DFT results

LiAlS2 (P-4m2)
functional: r2SCANh
cell volume V (4 atoms): 77.80 Å³
volume per atom: 19.45 Å³

tetragonal strontium molybdate
functional: r²SCAN
cell volume V: 350.9 Å³
number of formula units Z: 4
volume per atom: 14.62 Å³

hcp nickel (P6₃/mmc)
functional: GGA-PBE
unit cell volume: 21.69 Å³
number of atoms in the cell: 2

Ti₃Ni₃Sb₄ (I4̄3d)
functional: r2SCAN+rVV10
volume of the unit cell: 690.4 Å³
number of atoms in the cell: 40
volume per atom: 17.26 Å³

Y2AlSe (Cmcm)
functional: r²SCAN
unit cell volume: 394.2 Å³
number of atoms in the cell: 16

TlSeO3F (P21/m)
functional: r2SCAN+D3(BJ)
conventional cell volume: 191.5 Å³
number of atoms in the cell: 12

hexagonal potassium bismuthide (P6₃/mmc)
functional: r2SCAN+rVV10
unit cell volume (8 atoms): 353.0 Å³

chalcopyrite magnesium silicon phosphide (I4̄2d)
functional: LDA
unit cell volume: 327.6 Å³
number of atoms in the cell: 16
volume per atom: 20.47 Å³

AgCu₂Al₆ (P2/m)
functional: GGA-PBEsol
volume of the conventional unit cell: 153.2 Å³
number of atoms in the cell: 9

CsLiF₂ (P4/mmm)
functional: GGA-PBEsol
volume of the conventional unit cell: 83.63 Å³
number of formula units Z: 1

La₂NiAg (P4/mmm)
functional: BEEF-vdW
conventional cell volume (Z = 1): 102.6 Å³

SnPb₃O₄ (I4mm)
functional: rev-vdW-DF2
cell volume (16 atoms): 317.0 Å³
volume per atom: 19.81 Å³

Y₆As₂PTe₃ (C2/m)
functional: r2SCAN+rVV10
cell volume (24 atoms): 632.4 Å³

Cu₂Ge (Fm3̄m)
functional: SevenNet-0 (machine-learned potential)
volume of the conventional unit cell (Z = 4): 181.9 Å³

Bi2MnTe4 (R-3m)
functional: r2SCAN+rVV10
unit cell volume (hexagonal axes, Z = 3): 670.9 Å³

Cd₄Hg₃SeTe₆ (R3m)
functional: GGA-PBE
volume of the conventional unit cell (hexagonal axes): 1501 Å³
number of atoms in the cell: 42

bismuth(III) selenide (Cm)
functional: rVV10
conventional cell volume: 303.5 Å³
number of formula units Z: 2

CaAg₂GeSe₄ (I222)
functional: r2SCAN+rVV10
unit cell volume: 389.8 Å³
number of atoms in the cell: 16

Zr₃Rh₄In (Pmma)
functional: r²SCAN
conventional cell volume (Z = 2): 277.9 Å³

alpha-boron trioxide
functional: r²SCAN
cell volume V: 137.2 Å³
number of formula units Z: 3

Fe₆SnGe (P4/mmm)
functional: GGA-PBEsol
unit cell volume: 98.27 Å³
number of formula units Z: 1
volume per atom: 12.28 Å³

ZrCo2B2 (I4/mmm)
functional: r²SCAN
volume of the conventional unit cell (Z = 2): 102.0 Å³

CaGa₂Te₄ (R3̄m)
functional: HSE06+D3
unit cell volume (hexagonal axes, Z = 3): 651.4 Å³

Ni₂PdSn (Fm3̄m)
functional: rSCAN
unit cell volume: 219.5 Å³
number of formula units Z: 4

NbMoMn3P5 (Pmn21)
functional: r2SCAN+rVV10
unit cell volume (Z = 4): 564.8 Å³
volume per atom: 14.12 Å³

RbCdSbBr₆ (P312)
functional: OFR2
cell volume (9 atoms): 328.5 Å³

Cs₄SnPI₃ (P6̄m2)
functional: GGA-PBE
conventional cell volume: 526.3 Å³
number of formula units Z: 1

ReSeTe (Pm)
functional: HSE06+D3(BJ)
volume of the unit cell: 127.2 Å³
number of formula units Z: 2
volume per atom: 21.20 Å³

W₃Ge₂Si₄ (C2/m)
functional: MACE-MPA-0 (machine-learned potential)
unit cell volume: 253.4 Å³
number of atoms in the cell: 18

Pb₂SeS₃ (Pmc2₁)
functional: HSE06
unit cell volume: 294.1 Å³
number of formula units Z: 2

Li₂PoBr₆ (P3̄1m)
functional: r2SCAN+rVV10
conventional cell volume (Z = 1): 251.6 Å³

MnSbF₄ (I4₁/amd)
functional: r2SCAN+U
cell volume (24 atoms): 381.8 Å³